DFT results

Crystal; Symmetry; Case; Functional; Result
BaAuSn2Ge; I4mm; 119Sn Mössbauer spectroscopy; r²SCAN; "δ(Sn) relative to CaSnO3 or SnO2 2.34 mm/s; quadrupolar splitting for Sn 1.22 mm/s; EFG Vzz (Sn) -13.3 ×10²¹ V/m²; η of the EFG at Sn 0.83"
Sc5Sn3; P63/mcm; 119Sn Mössbauer spectrum; r²SCAN; "δ(Sn) relative to CaSnO3 or SnO2 1.78 mm/s; quadrupolar splitting for Sn -1.00 mm/s; EFG Vzz (Sn) 12.0 ×10²¹ V/m²; η of the EFG at Sn 0.21"
Li4SnP6O18; P1; 119Sn Mössbauer spectroscopy; r²SCAN; "δ(Sn) relative to CaSnO3 or SnO2 4.26 mm/s; quadrupolar splitting for Sn 0.87 mm/s; EFG Vzz (Sn) -9.81 ×10²¹ V/m²; η of the EFG at Sn 0.67"
AuSnSbTe3; P21/m; 119Sn Mössbauer spectroscopy; r2SCAN+rVV10; "δ(Sn) relative to CaSnO3 or SnO2 3.52 mm/s; quadrupolar splitting for Sn -0.51 mm/s; EFG Vzz (Sn) 5.74 ×10²¹ V/m²; η of the EFG at Sn 0.68"
Na4Ce3SnS8; R-3m; 119Sn Mössbauer spectrum; r²SCAN; "δ(Sn) relative to CaSnO3 or SnO2 3.99 mm/s; quadrupolar splitting for Sn -0.03 mm/s; EFG Vzz (Sn) 0.35 ×10²¹ V/m²; η of the EFG at Sn 0.18"
Sc2ZnSn; P4/mmm; 119Sn Mössbauer spectrum; r²SCAN; "δ(Sn) relative to CaSnO3 or SnO2 1.76 mm/s; quadrupolar splitting for Sn 1.11 mm/s; EFG Vzz (Sn) -13.4 ×10²¹ V/m²; η of the EFG at Sn 0.00"
Pt5SnSi; P4/mmm; 119Sn Mössbauer spectroscopy; r²SCAN; "δ(Sn) relative to CaSnO3 or SnO2 1.33 mm/s; quadrupolar splitting for Sn -0.24 mm/s; EFG Vzz (Sn) 2.95 ×10²¹ V/m²; η of the EFG at Sn 0.00"
Nb14PtSn; Cmmm; 119Sn Mössbauer spectroscopy; r²SCAN; "δ(Sn) relative to CaSnO3 or SnO2 1.54 mm/s; quadrupolar splitting for Sn -0.18 mm/s; EFG Vzz (Sn) 1.94 ×10²¹ V/m²; η of the EFG at Sn 0.94"
SnIrO4; Cmmm; 119Sn Mössbauer spectroscopy; r²SCAN; "δ(Sn) relative to CaSnO3 or SnO2 0.18 mm/s; quadrupolar splitting for Sn 0.45 mm/s; EFG Vzz (Sn) -5.22 ×10²¹ V/m²; η of the EFG at Sn 0.55"
La6Mg5Sn; Cmmm; 119Sn Mössbauer spectrum; r²SCAN; "δ(Sn) relative to CaSnO3 or SnO2 1.93 mm/s; quadrupolar splitting for Sn -0.12 mm/s; EFG Vzz (Sn) 1.38 ×10²¹ V/m²; η of the EFG at Sn 0.43"
InCrSnCl6; P312; 119Sn Mössbauer spectrum; r2SCAN+rVV10; "δ(Sn) relative to CaSnO3 or SnO2 4.36 mm/s; quadrupolar splitting for Sn -0.32 mm/s; EFG Vzz (Sn) 3.88 ×10²¹ V/m²; η of the EFG at Sn 0.02"
Pd2SnAs; P21/c; 119Sn Mössbauer spectroscopy; r²SCAN; "δ(Sn) relative to CaSnO3 or SnO2 2.02 mm/s; quadrupolar splitting for Sn 0.74 mm/s; EFG Vzz (Sn) -8.16 ×10²¹ V/m²; η of the EFG at Sn 0.79"
AlSnSe2; I4/mcm; 119Sn Mössbauer spectrum; r2SCAN+rVV10; "δ(Sn) relative to CaSnO3 or SnO2 3.42 mm/s; quadrupolar splitting for Sn 3.06 mm/s; EFG Vzz (Sn) -36.9 ×10²¹ V/m²; η of the EFG at Sn 0.00"
SrMgAg2Sn2; P-3m1; 119Sn Mössbauer spectroscopy; r²SCAN; "δ(Sn) relative to CaSnO3 or SnO2 2.00 mm/s; quadrupolar splitting for Sn -0.69 mm/s; EFG Vzz (Sn) 8.27 ×10²¹ V/m²; η of the EFG at Sn 0.00"
ordered RhSn0.5Ge0.5; Pmmn; 119Sn Mössbauer spectroscopy; r²SCAN; "δ(Sn) relative to CaSnO3 or SnO2 1.78 mm/s; quadrupolar splitting for Sn 0.94 mm/s; EFG Vzz (Sn) -9.94 ×10²¹ V/m²; η of the EFG at Sn 0.97"
half-Heusler ThPtSn; -; 119Sn Mössbauer spectroscopy; r²SCAN; "δ(Sn) relative to CaSnO3 or SnO2 1.82 mm/s; quadrupolar splitting for Sn 0.00 mm/s"